Calculated properties

AgCuCrF6 in C2/c, (110) surface, ending in Cu (out of CuCrF) over 2 F (out of 3 F), F (out of 3 F), CrF (out of CuCrF) and F by r2SCAN+U => calculated surface electronic gap 0.22 eV
ordered CaSe0.75S0.25 in P4/mmm by r2SCAN+rVV10 => F_vib(50 K) 31 meV/atom, F_vib(100 K) 27 meV/atom, F_vib(200 K) 9 meV/atom, F_vib(298 K) -20 meV/atom, F_vib(600 K) -151 meV/atom, F_vib(1000 K) -385 meV/atom
Zn2HgSe3 in Cc, H_{i} by r2SCAN+rVV10 with HSE06 band edges => (+/0) defect level above the top of the valence band 1.43 eV, (+/0) defect level below the bottom of the conduction band 0.01 eV
Ti3SnO8 in P2 by DFT-r2SCAN => total (electronic + ionic) dielectric constant 44
C6H14N4O4S in C2/c by r2SCAN+rVV10 => m_h* at 12° from [101] 21 m_0
Sc2ZrN3 in Immm, (011) surface, ending in N over Zr by DFT-r2SCAN => workfunction 4.2 eV
Cr2Ho2C3 in C2/m by DFT-r2SCAN => maximum atomic-sphere spin moment excluding 4f moments 0.75 μB
AuSmGe in Cmc2_1 by DFT-PBEsol => calculated E_g 0.0 eV
Pd3S in Cmcm by PBEsol+DMFT => calculated E_g 0.0 eV
RuInBa2O6 in P-3m1 by DFT-HSE06 => calculated smallest direct band-gap energy E_g,dir 2.66 eV
Mg2CaAs2 in P-3m1, Vac_{As} by DD-RSH-CAM (remark: further charges may be stable) => (2+/+) defect level above the top of the valence band 0.25 eV, (2+/+) defect level below the bottom of the conduction band 1.85 eV, (+/0) defect level above the top of the valence band 2.08 eV, (+/0) defect level below the bottom of the conduction band 0.03 eV
V1.5Nb0.5O5 in C2/c, random alloy by DFT-HSE06 => calculated E_g^SOC 2.94 eV, calculated smallest direct band-gap energy E_g,dir 3.15 eV, calculated bandgap bowing coefficient b 0.40 eV
SiI2Br in Pnma, (230) surface by r2SCAN+rVV10 => surface formation energy 0.1 J/m^2
Ag2PbGeSe4 in I222 by r2SCAN+rVV10 => energy above the convex hull 21 meV/atom, cohesive energy of the solid 3.36 eV/atom, ρ 6.79 g/cm^3, formation energy per atom including spin-orbit coupling -0.290 eV/atom
alpha-Sr2VO4 in I4/mmm, Pt substituting for V, 1 in 5 by WC => N(E) within ~0.4 eV of E_F 0.258 states/eV per atom, spin polarization near the Fermi level 83.91 %, total spin magnetic moment of the cell 4 μB, highest spin magnetic moment among all atomic sites 0.907 μB
V5BiO10 in P1 by r2SCAN+U shifted to the HSE06 gap => real part of the refractive index at 589 nm with the electric field 29° off the a axis 2.38, refractive index at 589 nm for light polarized at 29° to b 2.54, index of refraction at 589 nm almost perpendicular to the ab-plane 3.17